{"compound": "Nb2S8SnV", "space_group": "Pmm2", "method": "rVV10", "volume of the conventional unit cell (Z = 1) [Å³]": 248.3, "volume per atom [Å³]": 20.69}
{"compound": "BaCu2P2", "space_group": "P4/nmm", "method": "r2SCAN+D3(BJ)", "volume of the conventional unit cell (10 atoms) [Å³]": 178.0}